DFT results

Compound, Symmetry, Functional, Result
NiPd2Si4, #12, r²SCAN, volume of the unit cell 204.7 Å³; number of atoms in the cell 14; volume per atom 14.62 Å³
cubic ZrN, -, B3LYP, volume of the unit cell (8 atoms) 97.84 Å³; volume per atom 12.23 Å³
Ba2CdH6, #225, PET-OMAD-S+D3(BJ) (machine-learned potential), volume of the unit cell (Z = 4) 492.5 Å³; volume per atom 13.68 Å³
Li2SnF4, #71, r2SCAN+rVV10, volume of the unit cell 182.4 Å³; number of atoms in the cell 14
La3CdN, #221, r2SCAN+rVV10, volume of the unit cell 133.6 Å³; number of formula units Z 1; volume per atom 26.72 Å³
ZrMo2 Laves phase, -, r²SCAN, volume of the unit cell (24 atoms) 438.5 Å³
matlockite PbFCl, -, PET-OMAD-S (machine-learned potential), volume of the unit cell 119.2 Å³; number of atoms in the cell 6
HfTiH4, #123, LDA, volume of the unit cell 45.51 Å³; number of formula units Z 1
alpha-AlF3, R-3c, PET-OMat-S (machine-learned potential), volume of the unit cell (hexagonal axes) 277.9 Å³; number of formula units Z 6
Sc2In2GaN5, #166, r²SCAN, "volume of the unit cell (hexagonal axes, 30 atoms) 343.9 Å³"
Li2Te, #129, PBEsol, volume of the unit cell (6 atoms) 124.4 Å³; volume per atom 20.73 Å³
MgV4AlC2, #187, PBEsol, volume of the unit cell 98.75 Å³; number of atoms in the cell 8